Simulation summary

According to r²SCAN, orthorhombic SrIrSn₂ intermetallic (space group Cmcm) has a mean interband ε2 from 800 to 2500 nm of 21.
At the r2SCAN+U level, tetragonal chromium titanium oxide Cr₂TiO₄ (space group I4₁/amd) shows a mean Bader charge (Cr) of 1.46 e, a mean Bader charge (Ti) of 2.28 e and a mean Bader charge (O) of -1.30 e.
At the r2SCAN+rVV10 level, the (10-10) surface of Cu2FeAlO4 (space group P-3m1) (7.3 Å film) shows a largest spin moment on one atom of 3.975 μB.
At the r2SCAN+rVV10 level, monoclinic C₁₅H₁₀BrHgI₂N₃O (space group P2₁/m) shows a quadrupole coupling size (Br) of 551 MHz and a highest NQR line (Br) of 276 MHz.
At the HSE level, trigonal cesium potassium magnesium fluoride Cs₃KMg₂F₉ (space group P3̄m1) shows a calculated gap of one spin of 9.39 eV.
According to r²SCAN, cubic vanadium manganese germanide V₆MnGe (space group Pm3̄) has a largest atomic moment of 2.31 μB, a magnetisation of 0.01 T, a size of the spin polarisation at Fermi level of 2 % and a lead of parallel spins over the best other order of 85 meV per magnetic atom.
At the r2SCAN+rVV10 level, KNa(SH)2 (space group C2/m) shows a field gradient Vzz (S) of 17.9 ×10²¹ V/m², a field gradient's asymmetry (S) of 0.00, a quadrupole coupling size (S) of 30.0 MHz and a highest NQR line (S) of 15.0 MHz.
At the r2SCAN+rVV10 level, cubic yttrium manganese telluride Y₂MnTe₄ (space group Fd3̄m) shows a mean electron mass of 0.40 m_e.
According to r2SCAN+U, monoclinic MgFeAs₂O₇ (space group P2₁/c) has a net moment of 0.00 μB/atom.
At the r²SCAN level, Tl2Ni(CN)4 (space group P21/c) shows an energy above hull of 211 meV/atom, a cohesive energy of 5.11 eV/atom, a density of 4.74 g/cm³ and a formation energy with spin-orbit coupling of 0.239 eV/atom.
At the r2SCAN+rVV10 level, tetragonal barium lanthanum selenide BaLa₂Se₄ (space group I4̄2d) (at a temperature of 600 K) shows a frequency below which heat is carried (50%) of 43 cm-1 and a frequency below which heat is carried (90%) of 124 cm-1.
At the r2SCAN+rVV10 level, orthorhombic FrBCl₄ (space group Pmn2₁) shows a calculated band gap of 5.97 eV.
According to r2SCAN+rVV10, monoclinic calcium bismuth gold selenide CaBiAuSe₃ (space group P2₁/m) has an elastic constant (C44) of 9.9 GPa, an elastic constant (C55) of 8.4 GPa, an elastic constant (C66) of 59.2 GPa, an elastic constant (C15) of -4.0 GPa, an elastic constant (C25) of -2.7 GPa and an elastic constant (C35) of -1.1 GPa.
According to DFT-LDA, silicon replacing antimony (SiSb) (next to 4 Se and 2 Te) in triclinic Bi₄Sb₂Se₄Te₅ (space group P1) (substitution level 1/4) has a substitution energy of 0.52 eV.
At the r²SCAN level, tetragonal Zn₄S₃Se (space group P4̄m2) (at a pressure of 16 GPa) shows a calculated band gap of 2.98 eV.
According to r²SCAN, orthorhombic NdPt intermetallic (space group Cmcm) has an absorption of a small sphere in water (400 to 700 nm) of 14 μm²/μm³ and an absorption of a small sphere in water (700 to 1350 nm) of 9.7 μm²/μm³.
At the PET-OMat-S (machine-learned potential) level, tetragonal calcium iridium indium nitride Ca₂IrInN (space group P4/mmm) shows a lowest optical phonon at the zone centre (negative if imaginary) of 17.58 cm⁻¹.
At the r2SCAN+rVV10 level, rhombohedral cesium bismuth indium chloride CsBiIn₂Cl₆ (space group R3) shows an energy above hull of 160 meV/atom, a cohesive energy of 2.98 eV/atom, a density of 3.88 g/cm³ and a formation energy with spin-orbit coupling of -1.288 eV/atom.
According to r²SCAN, monoclinic calcium yttrium selenide CaY₅Se₆ (space group C2/m) has a daylight through a 10 nm film of 83 %, a width of hyperbolic range of 0.00 eV and a mean interband ε2 from 800 to 2500 nm of 9.4.
At the r²SCAN level, triclinic Au₇In₃ intermetallic (space group P1̄) shows a states at the Fermi level of 0.30 per eV per atom.
At the r2SCAN+rVV10 level, rhombohedral AsF₅ (space group R32) shows a bulk modulus of 11 GPa.
According to r²SCAN, orthorhombic YAg₆Zn₆ intermetallic (space group Immm) has a volume of 16.6 Å³/atom.
At the HSE06 with r2SCAN's spin-orbit shift level, the 2D heterostructure GaS/WS₂ shows a calculated lower sheet's gap of 2.04 eV and a calculated upper sheet's gap of 3.30 eV.
At the r²SCAN level, Ca5YPt6 (space group Cmmm) shows a field gradient Vzz (Y) of 0.46 ×10²¹ V/m² and a field gradient's asymmetry (Y) of 0.87.
At the r²SCAN level, monoclinic gadolinium palladium oxide Gd₂Pd₂O₇ (space group P2₁) (remark: the magnetic order is undecided) shows a largest atomic moment of 6.89 μB, a magnetisation of 0.00 T and a lead of parallel spins over the best other order of 0.0 meV per magnetic atom.
At the r²SCAN level, the (20-1) surface of V5Te4 (space group C2/m) (ending in Te over V) shows a surface energy of 0.24 J/m2.
According to r²SCAN, hexagonal La₄MnOSe₆ (space group P6₃mc) has a hole mass (in the ab plane) of 1.5 m_e and a hole mass (along c) of 1.4 m_e.
According to r2SCAN+U+rVV10, tetragonal gadolinium copper oxide Gd₂CuO₄ (103) (space group I4/mmm) has a surface ionization energy of 5.74 eV.
According to r²SCAN, orthorhombic Mg₃Pd₃In₂ intermetallic (space group Immm) has a colour CIELAB (L*) of 88, a colour CIELAB (a*) of 0.00, a colour CIELAB (b*) of 3 and a colour CIELAB (C*) of 3.
According to r2SCAN+U+rVV10, Fe2SnCl8 (space group C2/m) has a distance to the next valence band of its spin of 0.80 eV.
At the r²SCAN level, tetragonal potassium praseodymium titanium oxide KPrTiO₄ (space group P4/nmm) (remark: 4f levels left out) shows an energy above hull of 0.0 meV/atom and a density of 4.94 g/cm³.
According to r²SCAN, Tl2BeGeS4 (space group I-4) has an energy above hull of 72 meV/atom, a cohesive energy of 3.57 eV/atom, a density of 5.49 g/cm³ and a formation energy with spin-orbit coupling of -0.574 eV/atom.